Computed values

Task: estimate the LDA result for NaAlS<sub>2</sub> [C2/c] (remark: doubtful: it relaxed to a cell whose proportions differ from the given one's by over 8%).
Answer: volume of the conventional unit cell (16 atoms) 318.7 Å³